Calculated properties

## GeO2(10-11) [P3_121]/ScTaO4(010) [P2/c] interface
r²SCAN+rVV10 results
work of interfacial separation: 0.918 J/m²
shortest interatomic distance across the interface: 1.83 angstrom
interface dipole potential step ΔV: 0.940 eV

## Co3O4(100) [Fd-3m]/Ge(100) [Fd-3m] interface
r²SCAN+rVV10 results
work of interfacial separation: 2.28 J/m²
shortest interatomic distance across the interface: 1.85 angstrom
interface dipole potential step ΔV: 1.32 eV